Simulation summary

Calculations on hexagonal tungsten carbide (+6.75% shear strain between [0001] and [11-20]) with r2SCAN (remark: without LO-TO splitting) yield a top optical phonon of 682 cm⁻¹. Calculations on CuAl in No. 221 (+1.6% biaxial strain in the (001) plane) with PET-OMat-S (machine-learned potential) (remark: without LO-TO splitting) yield a top optical phonon of 247 cm⁻¹. With r2SCAN, we obtain for beta-Zn2P2O7 in C2/m (remark: doubtful: two programs disagree under PBEsol; without LO-TO splitting) a top optical phonon of 1122 cm⁻¹. With PET-MAD-S 1.6 (machine-learned potential), we obtain for Ag$_{2}$CuSiSTe$_{3}$ in No. 8 (remark: without LO-TO splitting) a top optical phonon of 452 cm⁻¹.